Simulation summary

- Pb(OH)2 [Pnnm]: r2SCAN+rVV10 total magnetic moment 0.00 μB/formula unit
- SrO₂ [Pa-3, #205]: r²SCAN total magnetic moment 0.00 μB/formula unit
- alpha-MnSe: MVS (remark: not the ground state) total magnetic moment 5.00 μB/formula unit
- LuO(IO3) [C2/m]: HSE total magnetic moment 0.00 μB/formula unit
- GaAl4N5 [P3m1]: r²SCAN total magnetic moment 0.00 μB/formula unit
- dehydroxylated pyrophyllite (Al₂Si₄O₁₁): r2SCAN+rVV10 total magnetic moment 0.00 μB/formula unit
- V₃GaO₉ [C2/c, #15]: r²SCAN total magnetic moment 0.00 μB/formula unit
- PrKTe₂ [R-3m, #166]: r2SCAN+rVV10 (remark: 4f moments left out) total magnetic moment 0.00 μB/formula unit
- ZnBe26Se27 [F-43m]: r²SCAN total magnetic moment 0.00 μB/formula unit
- Fe5ZrO8 [R3m]: r²SCAN total magnetic moment 12.00 μB/formula unit
- orthorhombic perovskite NiTmO₃: r²SCAN (remark: 4f moments left out) total magnetic moment 1.0 μB/formula unit
- TcSn₇InAg₁₅Se₈S₁₆ [P1, #1]: r²SCAN total magnetic moment 0.00 μB/formula unit